anatase-type tin dioxide by r2SCAN -> unit cell volume 163.2 Å³, number of formula units Z 4
GeIr2SiTi2 (space group P-6m2) by MS-PBEl -> unit cell volume (6 atoms) 87.53 Å³
AsIrLa (space group I41md) by PBEsol -> unit cell volume 258.7 Å³, number of formula units Z 4
Al2NbTa (space group Cmmm) by SCAN -> unit cell volume 132.1 Å³, number of formula units Z 2
RuZn3 (space group I4/mmm) by r2SCAN -> unit cell volume (Z = 4) 216.2 Å³
Cl2GeLa2 (space group C2/m) by r2SCAN+rVV10 -> unit cell volume (20 atoms) 580.2 Å³, volume per atom 29.01 Å³
Mo2NbSi4Zr (space group Pmmm) by PBEsol -> unit cell volume 122.1 Å³, number of atoms in the cell 8
As2Br3Cd4 (space group Pa-3) by vdW-DF-cx -> unit cell volume 2001 Å³, number of formula units Z 8
Co3PtZr2 (space group R-3m) by r2SCAN -> unit cell volume (hexagonal axes, 18 atoms) 271.3 Å³, volume per atom 15.07 Å³
Cr2F13Na5 (space group C2/m) by PBE+U -> unit cell volume (40 atoms) 506.4 Å³
GaMn5Pt2 (space group I4/mmm) by r2SCAN -> unit cell volume (Z = 2) 231.4 Å³
Ag2GeO4Pb (space group P-3m1) by r2SCAN -> unit cell volume 122.0 Å³, number of formula units Z 1
Cs3C14 (space group C2/m) by r2SCAN+rVV10 -> unit cell volume (34 atoms) 441.0 Å³
W3Zr (space group Immm) by PET-OMAD-S (machine-learned potential) -> unit cell volume (Z = 2) 134.4 Å³
Ge4Ta3Y2 (space group P41212) by r2SCAN -> unit cell volume (Z = 4) 669.6 Å³
MgS3Se2Sn4 (space group Cm) by LDA -> unit cell volume (20 atoms) 469.5 Å³, volume per atom 23.48 Å³
AuLi59Nb12O60 (space group P2/m) by r2SCAN -> unit cell volume (Z = 1) 1290 Å³
Cd5S5TeZn (space group P3m1) by MACE-MPA-0 (machine-learned potential) -> unit cell volume 321.7 Å³, number of atoms in the cell 12
K2BeTiO4 (space group C2221) by r2SCAN -> unit cell volume (32 atoms) 456.0 Å³
Mg(IO3)2 (magnesium iodate) (space group P21) by r2SCAN -> unit cell volume (18 atoms) 268.7 Å³, volume per atom 14.93 Å³
TlSeS (space group C2) by r2SCAN+rVV10 -> unit cell volume (Z = 4) 321.8 Å³
MnS2Sn (space group R-3m) by r2SCAN -> unit cell volume (hexagonal axes, 12 atoms) 255.6 Å³
Ge3N4Si (space group Pm) by PBEsol -> unit cell volume 112.3 Å³, number of formula units Z 1
HfZrB4 (space group Pmmm) by LDA -> unit cell volume 58.12 Å³, number of formula units Z 1
InAlGa2O6 (space group R3) by PBE -> unit cell volume (hexagonal axes) 315.3 Å³, number of atoms in the cell 30
Ba4Nb2O12Te (space group R3m) by r2SCAN -> unit cell volume (hexagonal axes) 825.4 Å³, number of formula units Z 3, volume per atom 14.48 Å³
MgSi3 (space group R-3m) by r2SCAN -> unit cell volume (hexagonal axes) 465.8 Å³, number of atoms in the cell 24
Mo3S8W (space group P-6m2) by PBE+D3(BJ) -> unit cell volume 207.6 Å³, number of formula units Z 1
PdAs (space group P63/mmc) by r2SCAN -> unit cell volume 69.72 Å³, number of formula units Z 2, volume per atom 17.43 Å³
C3HfMoTa (space group P3m1) by MACE-MPA-0 (machine-learned potential) -> unit cell volume 67.88 Å³, number of atoms in the cell 6
K3YU2Te6 (space group C2/m) by r2SCAN+rVV10 -> unit cell volume (24 atoms) 873.6 Å³, volume per atom 36.40 Å³
In3N6Sc2Y (space group I4mm) by r2SCAN -> unit cell volume (Z = 4) 604.6 Å³